Calculated properties

La3Ni8Ga in R3m by r2SCAN -> cell volume per atom 15.4 Å^3/atom
K2PtAs2 in Cmcm by r2SCAN + spin-orbit coupling (remark: The undoped crystal's own electrons and holes change the coefficient by 10 μV/K or more up to 10¹⁸ per cm³ at 300 K, up to 10²⁰ at 600 K and up to 10²⁰ at 900 K, and the second set's often at heavier doping and lower temperature too. Those values hang on the gap, and on giving electrons and holes the same relaxation time. r2SCAN usually makes a gap too narrow. HSE06 gives these bands a gap of 0.86 eV) -> undoped conductivity σ divided by scattering time τ at room temperature 0.023 ×10¹⁸ per Ω m s, undoped conductivity σ divided by scattering time τ at 600 K 1.4 ×10¹⁸ per Ω m s, undoped conductivity σ divided by scattering time τ at 900 K 5.8 ×10¹⁸ per Ω m s